DFT results

When LaNiGaN (P4/nmm) is calculated with r²SCAN, the volume of the unit cell (8 atoms) is 129.0 Å³. We ran PBEsol+D3 on rock-salt aluminium phosphide (Fm-3m) and found that its volume of the unit cell is 126.1 Å³ and its number of atoms in the cell is 8.